Simulation summary

1. SmVO4 (space group I41/a): a search for surface states (r²SCAN) (remark: 4f levels left out) calculated in-gap extent of unoccupied surface states below the bulk CBM 0.04 eV, calculated in-gap extent of occupied surface states above the bulk VBM 0.04 eV, calculated energy range of the band gap covered by surface states 0.08 eV
2. copper aluminum ditelluride (space group I-42d): a search for surface states (r²SCAN+rVV10) (remark: may differ on a face or cut of like energy) calculated in-gap extent of unoccupied surface states below the bulk CBM 0.64 eV, calculated in-gap extent of occupied surface states above the bulk VBM 0.00 eV, calculated energy range of the band gap covered by surface states 0.64 eV